Q: What does r²SCAN+rVV10 give for Sn3SeS3 [Cmcm]?
A: The shear modulus is 21.2 GPa, the Young's modulus is 54.8 GPa, the Poisson ratio is 0.30, the density is 5.08 g/cm³, the hydrostatic bulk modulus is 44.2 GPa and the universal anisotropy index is 2.1.

Task: estimate the r²SCAN+rVV10 result for C4H12Br4Se2Te [P21/c].
Answer: shear modulus 4.0 GPa, Young's modulus 10.7 GPa, Poisson ratio 0.33, density 3.12 g/cm³, hydrostatic bulk modulus 9.6 GPa and universal anisotropy index 4.3

Q: What does r²SCAN give for Ba2Zn3Al4Sn [P-4m2]?
A: The shear modulus is 31.3 GPa, the Young's modulus is 78.3 GPa, the Poisson ratio is 0.25, the density is 4.97 g/cm³, the hydrostatic bulk modulus is 52.2 GPa and the universal anisotropy index is 0.21.

Task: estimate the r²SCAN result for galena (PbS) [Fm-3m, No. 225].
Answer: shear modulus 32 GPa and Young's modulus 81 GPa
As measured, it has a shear modulus of 33 GPa (cubic, polycrystal, 293 K) and a Young's modulus of 70.4 GPa (ultrasonic pulse echo).

Task: estimate the r²SCAN result for V8Mn [I4/mmm].
Answer: shear modulus 28.3 GPa, Young's modulus 79.6 GPa, Poisson ratio 0.41, density 6.60 g/cm³, hydrostatic bulk modulus 142 GPa and universal anisotropy index 5.3

Q: What does r²SCAN give for Li2Mg6Cu [P-62m, No. 189]?
A: The shear modulus is 21 GPa and the Young's modulus is 54 GPa.

Q: What does r²SCAN+rVV10 give for OsOCl2 [Immm, No. 71]?
A: The shear modulus is 42.2 GPa, the Young's modulus is 103 GPa, the Poisson ratio is 0.22, the density is 6.32 g/cm³, the hydrostatic bulk modulus is 30.0 GPa and the universal anisotropy index is 9.3.

Q: What does r²SCAN give for ErCo4B [P6/mmm, No. 191]?
A: The shear modulus is 78.3 GPa, the Young's modulus is 204 GPa, the Poisson ratio is 0.30, the density is 9.47 g/cm³, the hydrostatic bulk modulus is 172 GPa and the universal anisotropy index is 0.08.

Task: estimate the r²SCAN result for BeCN2 [Cmc21].
Answer: shear modulus 100 GPa and Young's modulus 256 GPa

Task: estimate the r²SCAN result for TiPtZn2 [F-43m, No. 216].
Answer: shear modulus 33.3 GPa, Young's modulus 93.4 GPa, Poisson ratio 0.40, density 10.7 g/cm³, hydrostatic bulk modulus 162 GPa and universal anisotropy index 21

Task: estimate the r²SCAN result for Y6PdS4 [Cmcm, No. 63].
Answer: shear modulus 45.7 GPa, Young's modulus 116 GPa, Poisson ratio 0.27, density 5.07 g/cm³, hydrostatic bulk modulus 85.4 GPa and universal anisotropy index 0.29

Q: What does r²SCAN+rVV10 give for TlSbF6 [R-3m, No. 166]?
A: The shear modulus is 9 GPa and the Young's modulus is 24 GPa.